Calculated properties

Within optB88-vdW, zircon-type LuPO4 (I41/amd) is found to have a cell volume (Z = 4) of 279.6 Å³.

Within GGA-PBE, In3GaP3As (Pmm2) is found to have a conventional cell volume of 207.1 Å³, a number of formula units Z of 1 and a volume per atom of 25.89 Å³.

In2ScGa2AlN6 (Cm) was studied in GGA-PBEsol, where its unit cell volume (24 atoms) equals 310.9 Å³.

TaCu3 (Pm-3m) was studied in rVV10, where its unit cell volume equals 56.44 Å³ and its number of formula units Z equals 1.

Ba2Ru2Cu4P5 (P4/mmm) was studied in r²SCAN, where its cell volume equals 475.8 Å³ and its number of formula units Z equals 2.

MoMn2FeAs2 (P-4m2) was studied in r²SCAN, where its unit cell volume (6 atoms) equals 91.44 Å³.

Cu6Ga2Al (C2/m) was studied in r²SCAN, where its unit cell volume (18 atoms) equals 224.5 Å³.

Y2SiBr (P63/mmc) was studied in r²SCAN, where its volume of the unit cell equals 211.2 Å³, its number of formula units Z equals 2 and its volume per atom equals 26.40 Å³.

V4CrMo (Cmmm) was studied in GGA-PBEsol, where its cell volume V equals 156.0 Å³ and its number of atoms in the cell equals 12.

Within GGA-PBEsol, TiCo3Pd5 (Imm2) is found to have a unit-cell volume (18 atoms) of 238.8 Å³ and a volume per atom of 13.26 Å³.

NaCdAlF6 (Pnma) was studied in r²SCAN, where its unit cell volume (Z = 4) equals 449.3 Å³ and its volume per atom equals 12.48 Å³.

LaCoC2 (P4/nmm) was studied in GGA-PBEsol, where its cell volume V equals 100.6 Å³ and its number of formula units Z equals 2.

In3P2Sb (Cm) was studied in GGA-PBEsol, where its unit cell volume (Z = 4) equals 678.6 Å³.

ZrTiCu (Cm) was studied in GGA-PBEsol, where its cell volume V (Z = 2) equals 100.4 Å³.

PdPtAuZn (P4mm) was studied in r²SCAN, where its unit cell volume (4 atoms) equals 60.56 Å³ and its volume per atom equals 15.14 Å³.

GaAlP2 (Cm) was studied in MACE-MPA-0 (machine-learned potential), where its unit cell volume (16 atoms) equals 334.9 Å³.

Within r²SCAN, Mg2NbO3 (C2/m) is found to have a unit cell volume (Z = 2) of 116.5 Å³.

kesterite copper zinc germanium sulfide (I-4) was studied in r²SCAN+D4, where its unit cell volume equals 292.8 Å³, its number of atoms in the cell equals 16 and its volume per atom equals 18.30 Å³.

Within GGA-PBEsol, tetragonal hafnium oxide is found to have a cell volume (Z = 2) of 64.74 Å³ and a volume per atom of 10.79 Å³.

ilmenite-type lithium niobate was studied in r²SCAN+rVV10, where its conventional cell volume (hexagonal axes) equals 329.1 Å³ and its number of atoms in the cell equals 30.

Within DFT-LDA, LaSH (P-6m2) is found to have a unit-cell volume of 51.70 Å³ and a number of formula units Z of 1.

InAlAsSb (P3m1) was studied in PET-OMat-S (machine-learned potential), where its cell volume V (4 atoms) equals 118.9 Å³ and its volume per atom equals 29.73 Å³.

rhombohedral silver bismuth selenide (R-3m) was studied in vdW-DF-cx, where its volume of the conventional unit cell (hexagonal axes, 12 atoms) equals 295.3 Å³.

YNiAuZn (R3m) was studied in HSE, where its unit cell volume (hexagonal axes, 12 atoms) equals 221.3 Å³.